Computed values

Calculations on Ag5Ni (No. 65) with PBEsol yield a unit cell volume of 186.8 Å³ and a number of formula units Z of 2.